Calculated properties

Crystal, Symmetry, Functional, Volume [Å³ per atom]
Na₆TiBr₈, No. 166, r²SCAN+U+rVV10, 27
NaBiZr₂O₆, No. 44, SCAN+rVV10, 13
Ba₂MnRuO₆, No. 139, r²SCAN+U, 13
Cs₅V₂S₆, No. 15, r²SCAN+rVV10, 36
Sr₂CdPbS₄, No. 10, GGA-PBEsol, 25
CoRuO3, R3c, r²SCAN+U, 10
Ni₃SnGe, No. 166, r²SCAN, 14
Zn₆Al, No. 125, r²SCAN, 16